According to r2SCAN meta-GGA, MgAg4Al2 (space group I4/mmm) has a hyperbolic bandwidth of 0.00 eV and a mean imaginary dielectric constant ε₂ due to interband transitions at wavelengths of 800 to 2500 nm of 27.
At the r2SCAN+rVV10 level, Al–Hf–Si–O glass (29 at.% Al, 5.7 at.% Hf, 3.4 at.% Si and 61.8 at.% O) (remark: a learned potential made the glass) shows a glass-limit thermal conductivity at 300 K from Cahill's formula of 1.3 W/(m·K), a high-temperature k_min from the Cahill model of 1.6 W/(m·K), a longitudinal speed of sound of 6.67 km/s and a transverse sound speed cT of 3.70 km/s.
At the r2SCAN meta-GGA level, monoclinic MgZr(BO3)2 (space group No. 15) shows a net magnetization of 0.00 μB/atom.
According to HSE06 hybrid DFT, a sheet of InSiTe3 (+1.5% biaxial strain in its plane) has an ionization potential (IP) of 5.81 eV.